PBEsol predicts that wurtzite zinc sulfide has a calculated least direct gap of 2.16 eV. In the lab, it shows a band gap of 3.91 eV (2H, 2 K, gap at Gamma). HSE06 gives KCu2ICl2 (P21/m) a calculated least direct gap of 3.53 eV, a calculated band gap with spin-orbit coupling of 3.44 eV and a calculated least direct gap with spin-orbit coupling of 3.44 eV. HSE06 predicts that U2CeK2S6 (C2/m, No. 12) has a calculated least direct gap of 0.67 eV. HSE06 gives CaGeO3 perovskite (Pnma) a calculated least direct gap of 4.06 eV. HSE06 gives In2CrZr2Se6 (C2/m) a calculated least direct gap of 0.70 eV. HSE06 predicts that nitrogen dioxide (Pnma, No. 62) has a calculated least direct gap of 3.03 eV. HSE06 gives Os2OF8 (C2/m, No. 12) a calculated least direct gap of 3.12 eV. HSE06 predicts that C7H6N6O2 (P-1, No. 2) has a calculated least direct gap of 3.08 eV and a calculated band gap with spin-orbit coupling of 3.03 eV.